Computed values

a dielectric-dependent hybrid with spin–orbit coupling predicts that PbZrO3/SrZrO3 on LaInO3(001) has a VBO (PbZrO₃ relative to SrZrO₃) of 1.31 eV, a calculated band gap of PbZrO₃ of 3.54 eV and a calculated band gap of SrZrO₃ of 5.93 eV.